formula; space group; method; result
MoIn; P4/nmm; PBEsol+DMFT; Sommerfeld parameter γ 2.650 mJ/(mol K²)
Co2Ni8Ir; C2/m; r2SCAN meta-GGA; "E_above_hull 16 meV atom⁻¹; atomisation energy per atom 4.89 eV atom⁻¹; DOS at the Fermi level 0.92 per eV per atom; bare Sommerfeld coefficient 23.8 mJ/(mol K²); calculated density 10.73 g/cm3; formation energy with SOC 0.000 eV atom⁻¹"